Simulation summary

Q: What does r2SCAN with HSE06 band edges give for GaP(100) with a Bi overlayer (remark: this method failed a lab check: a barrier's change between two contacts on one III–V crystal; this method failed a lab check: a barrier's change between two nitrides or other such compounds on Si or Ge)?
A: The electron barrier is 1.15 eV and the hole barrier is 1.08 eV.